{"formula": "K2ZnSnO4", "sg": "I-4", "xc": "DFT-r2SCAN", "field gradient Vzz (O) [×10²¹ V/m²]": 8.68, "field gradient's asymmetry (O)": 0.25, "quadrupole coupling size (O) [MHz]": 5.37, "highest NQR line (O) [MHz]": 1.59}
{"formula": "delafossite CuAlO2", "sg": "R-3m", "case": "substitutional tungsten on the copper site (W(Cu)), sublattice concentration 1/16", "xc": "DFT-r2SCAN", "remark": "doubtful", "largest spin moment on one atom [μB]": 1.964}
{"formula": "Fm-3m ZrO2(111) on Fm-3m PbSe(100)", "xc": "r2SCAN+rVV10", "work of separation [J/m²]": 0.47, "shortest distance across [Å]": 2.60, "interface dipole [eV]": 0.31}
{"formula": "amorphous La2Hf2O7", "case": "Ta on Hf's site, mean over sites", "xc": "DFT-HSE06", "remark": "this method failed its lab check; a learned potential made the glass", "effective correlation energy U (charge 0) [eV]": 0.10}
{"formula": "WO3(001) covered by Y2C(10-14)", "xc": "r2SCAN+rVV10", "shortest distance across [Å]": 1.92, "interface dipole [eV]": -3.35}
{"formula": "TiNbV2N4", "sg": "P4/mmm", "xc": "DFT-PBEsol", "density of states within about 0.2 eV of the Fermi level [states/eV per atom]": 0.703}
{"formula": "Ag3Zn2F8", "sg": "C2/m", "xc": "DFT-r2SCAN", "Curie Weiss temperature [K]": 262}
{"formula": "FeCoB", "sg": "Fmmm", "case": "j: 1.0, double counting: fixed, bands: r2scan, kelvin: 600", "xc": "r2SCAN+DMFT at 600 K with J = 1 eV and a fixed double counting", "magnetic ions' share of the states at the poorer edge of the gap by DMFT, taken as 0 if there is no gap or a wide band sets it [%]": 0.00}
{"formula": "Sr4Fe3RuO12", "sg": "P4/mmm", "case": "Ru-99 Mossbauer data", "xc": "DFT-r2SCAN", "isomer shift against Ru metal (Ru) [mm/s]": 0.11, "quadrupole coupling (Ru) [mm/s]": 0.24, "field gradient Vzz (Ru) [×10²¹ V/m²]": 3.10, "field gradient's asymmetry (Ru)": 0.00}
{"formula": "Ba9Ca3Mo4N16", "sg": "P21", "xc": "DFT-r2SCAN", "hole mass (along b) [m_e]": 5.4, "hole mass (at 8° from a) [m_e]": 10, "hole mass (at 8° from the normal to the ab plane) [m_e]": 35}
{"formula": "TlMnSeF2", "sg": "P4/mmm", "xc": "DFT-r2SCAN", "interband ε2 (3 eV)": 1.5, "interband ε2 (5 eV)": 4.0}
{"formula": "Al2GeTe4", "sg": "I-4", "xc": "r2SCAN+rVV10", "electrons per atom (filled shells, Te 5p)": 4.3, "band centre from the valence band top (filled shells, Te 5p) [eV]": -3.10}